Calculated properties

Compound	Symmetry	Theory	Conventional cell volume (Z = 2) [Å³]
BaCuSn3	I4mm	r²SCAN	269.3